Computed values

Compound	Space group	Case	Functional	Remark	Result
Cd2ZnSe2S	Cmc21	Fe on Zn's site	r2SCAN+rVV10 with HSE06 band edges	-	zero-phonon transition energy for electron capture by the q = +1 defect 1.09 eV; Franck-Condon shift dFC for capture of an electron by a center of charge +1 0.22 eV; mean phonon energy ħω for electron capture at q = +1 28 meV; lower limit of the Huang-Rhys parameter for electron capture at q = +1 7.9; classical electron capture barrier ΔEb (initial charge +1) 0.86 eV; emission peak energy for radiative electron capture in charge state +1 0.87 eV
wolframite-type ScTaO4	P2/c	Ta on Sc's site	r2SCAN with HSE06 band edges	-	zero-phonon line (ZPL) for hole capture at q = +1 4.55 eV; structural relaxation energy after a defect of charge +1 captures a hole 0.71 eV; avg. phonon energy (h⁺ capture at q = +1) 89 meV; HR factor S, lower limit (h⁺ capture, charge state +1) 8.0; classical barrier height Eb for nonradiative h⁺ capture at q = +1 5.17 eV; vertical emission energy for radiative hole capture by the +1 state 3.84 eV
α-Ga4GeO8	-	Mg_Ga defect, atomic position 4i: 0.24, 0, 0.64	HSE06	further charges may be stable	zero-phonon transition energy for electron capture by the q = 0 defect 3.35 eV; Franck-Condon shift dFC for capture of an electron by a center of charge 0 1.38 eV; mean phonon energy ħω for electron capture at q = 0 58 meV; lower limit of the Huang-Rhys parameter for electron capture at q = 0 24.0; classical electron capture barrier ΔEb (initial charge 0) 0.70 eV; emission peak energy for radiative electron capture in charge state 0 1.96 eV
BaB2Se6	Cmce, no. 64	Cl_Se defect, Wyckoff position 16g (0.21, 0.19, 0.59)	r2SCAN with HSE06 band edges	-	zero-phonon transition energy for electron capture by the q = 0 defect 1.67 eV; Franck-Condon shift dFC for capture of an electron by a center of charge 0 0.67 eV; mean phonon energy ħω for electron capture at q = 0 30 meV; classical electron capture barrier ΔEb (initial charge 0) 0.37 eV; emission peak energy for radiative electron capture in charge state 0 1.00 eV; PL FWHM (300 K, electron capture, initial charge 0) 0.46 eV
α-elemental boron	-	V_B defect, site multiplicity 18, Wyckoff letter h, frac. coords 0.14 0.86 0.14	r2SCAN with HSE06 band edges	-	zero-phonon transition energy for electron capture by the q = 0 defect 1.48 eV; Franck-Condon shift dFC for capture of an electron by a center of charge 0 0.25 eV; mean phonon energy ħω for electron capture at q = 0 65 meV; lower limit of the Huang-Rhys parameter for electron capture at q = 0 3.8; classical electron capture barrier ΔEb (initial charge 0) 1.55 eV; emission peak energy for radiative electron capture in charge state 0 1.24 eV
Sr3MgPtO6	R-3c	Sr vacancy	r2SCAN with HSE06 band edges	further charges may be stable	zero-phonon transition energy for electron capture by the q = -1 defect 3.33 eV; Franck-Condon shift dFC for capture of an electron by a center of charge -1 0.71 eV; mean phonon energy ħω for electron capture at q = -1 68 meV; lower limit of the Huang-Rhys parameter for electron capture at q = -1 10.5; classical electron capture barrier ΔEb (initial charge -1) 2.44 eV; emission peak energy for radiative electron capture in charge state -1 2.62 eV
Y2O4	C2/m, no. 12	N_O defect, atomic position 4i: 0.41, 0, 0.56	r2SCAN with HSE06 band edges	-	zero-phonon transition energy for electron capture by the q = 0 defect 3.07 eV; Franck-Condon shift dFC for capture of an electron by a center of charge 0 1.13 eV; mean phonon energy ħω for electron capture at q = 0 84 meV; lower limit of the Huang-Rhys parameter for electron capture at q = 0 13.4; classical electron capture barrier ΔEb (initial charge 0) 0.83 eV; emission peak energy for radiative electron capture in charge state 0 1.94 eV
HfZrO4	P21	H on O's site, site 2a at 0.43 0.14 0.37	r2SCAN with HSE06 band edges	further charges may be stable	zero-phonon line (ZPL) for hole capture at q = 0 4.83 eV; structural relaxation energy after a defect of charge 0 captures a hole 0.93 eV; avg. phonon energy (h⁺ capture at q = 0) 66 meV; HR factor S, lower limit (h⁺ capture, charge state 0) 14.1; classical barrier height Eb for nonradiative h⁺ capture at q = 0 4.05 eV; vertical emission energy for radiative hole capture by the 0 state 3.89 eV
AgMoO6P	P2_1/c, no. 14	O_i defect	r2SCAN with HSE06 band edges	-	zero-phonon transition energy for electron capture by the q = +1 defect 2.40 eV; Franck-Condon shift dFC for capture of an electron by a center of charge +1 1.00 eV; mean phonon energy ħω for electron capture at q = +1 66 meV; classical electron capture barrier ΔEb (initial charge +1) 0.49 eV; emission peak energy for radiative electron capture in charge state +1 1.40 eV; PL FWHM (300 K, electron capture, initial charge +1) 0.65 eV
rutile germanium(IV) oxide	P4_2/mnm, no. 136	S_O defect	DD-RSH-CAM	-	zero-phonon transition energy for electron capture by the q = +1 defect 2.93 eV; Franck-Condon shift dFC for capture of an electron by a center of charge +1 0.91 eV; mean phonon energy ħω for electron capture at q = +1 80 meV; lower limit of the Huang-Rhys parameter for electron capture at q = +1 11.4; classical electron capture barrier ΔEb (initial charge +1) 1.12 eV; emission peak energy for radiative electron capture in charge state +1 2.02 eV
gahnite (zinc aluminate)	-	V_O defect	DD-RSH-CAM	further charges may be stable	zero-phonon line (ZPL) for hole capture at q = +1 4.29 eV; structural relaxation energy after a defect of charge +1 captures a hole 1.62 eV; avg. phonon energy (h⁺ capture at q = +1) 60 meV; HR factor S, lower limit (h⁺ capture, charge state +1) 27.0; classical barrier height Eb for nonradiative h⁺ capture at q = +1 1.11 eV; vertical emission energy for radiative hole capture by the +1 state 2.68 eV
Ge2SiAs3	C2/m	Si vacancy	r2SCAN+rVV10 with HSE06 band edges	further charges may be stable	zero-phonon line (ZPL) for hole capture at q = -1 0.56 eV; structural relaxation energy after a defect of charge -1 captures a hole 0.19 eV; avg. phonon energy (h⁺ capture at q = -1) 20 meV; HR factor S, lower limit (h⁺ capture, charge state -1) 9.8; classical barrier height Eb for nonradiative h⁺ capture at q = -1 0.17 eV; vertical emission energy for radiative hole capture by the -1 state 0.37 eV